Simulation summary

Formula, Space group, System, Theory, Remark, Result
trigonal ZrGe2O6, "P-31m, #162", "(11-20) surface plane, t_film = 9.8 Å", r²SCAN, -, surface energy 1.4 J/m2
CoPt(101) grown on NbBO4(110), -, -, r2SCAN+rVV10, this method failed a lab check: work of separation, work of separation 1.40 J/m²
monoclinic Rb2Tl2Te2S, "C2/m, #12", -, r2SCAN+rVV10, -, plasma frequency 0.95 eV; rms Fermi velocity 4.13 ×10⁵ m/s; resistivity times mean free path 257 ×10⁻¹⁶ Ω m²; lowest plasma frequency 0.33 eV; highest plasma frequency 1.45 eV; resistivity times mean free path along best axis 118 ×10⁻¹⁶ Ω m²
TiSbCO5, P21/c, -, r2SCAN+U+rVV10, -, energy of formation -2.1 eV/atom
triclinic C28H26N4O6, "P-1, #2", -, r2SCAN+rVV10, -, volume 10 Å³/atom
rhombohedral YMg3Ni8, "R3m, #160", -, r²SCAN, -, field gradient Vzz (Y) -0.82 ×10²¹ V/m²; field gradient's asymmetry (Y) 0.00
rhombohedral ordered Hf0.5Ti0.5NiSi, "R3m, #160", (0001) plane strained biaxially by -1.5%, TM, -, "hole mass (harmonic mean over directions) 0.889 m_e; energy relative to the unstrained cell 8.103 meV/atom; mean in-plane stress, positive in tension -5.350 GPa"
La2NiO4, P42/ncm, at 300 K, r2SCAN+U, -, median free path (heat carriers) 14 nm; median speed (heat carriers) 2.9 km/s; median lifetime (heat carriers) 4.2 ps
triclinic AgPH2S4, "P1, #1", -, r²SCAN, -, "band centre from the valence band top (filled shells, S 3p) -2.90 eV"
hexagonal lanthanum fluorocarbonate, "P-62m, #189", -, r²SCAN, signs depend on the cell's orientation, Pockels coefficient (r11) -2.60 pm/V
orthorhombic cesium molybdenyl iodate, "Pna21, #33", -, r²SCAN, -, electron Frohlich coupling 6.16; hole Frohlich coupling 6.11; mean longitudinal polar phonon 48 meV
orthorhombic Hg2CdSe2S, "Cmc21, #36", -, r2SCAN + spin-orbit coupling, "The undoped crystal's own electrons and holes change the coefficient by 10 μV/K or more up to 10¹⁹ per cm³ at 300 K, up to 10¹⁹ at 600 K and up to 10²⁰ at 900 K, and the second set's often at heavier doping and lower temperature too. Those values, of which some even have their sign reversed, hang on the gap, and on giving electrons and holes the same relaxation time. r2SCAN usually makes a gap too narrow. HSE06 gives these bands a gap of 0.54 eV", undoped Seebeck coefficient (300 K) -136 μV/K; undoped Seebeck coefficient (600 K) -106 μV/K; undoped Seebeck coefficient (900 K) -95 μV/K
NbRh/H-terminated diamond(110) interface, -, -, r²SCAN, -, interface energy 1.31 J/m²
K2ZnSnSe4, P4/nbm, -, r²SCAN, -, energy of formation -1.0 eV/atom
tetragonal LaCu4Sb3, "P4/mmm, #123", -, r²SCAN, -, mean interband ε2 from 800 to 2500 nm 25
rhombohedral Y4Ti3GeO14, "R-3m, #166", vanadium substituting for Ti, r2SCAN with HSE06 band edges, -, transition level above valence band (+1/0) 2.35 eV; transition level below conduction band (+1/0) 2.14 eV; transition level above valence band (0/-1) 3.15 eV; transition level below conduction band (0/-1) 1.34 eV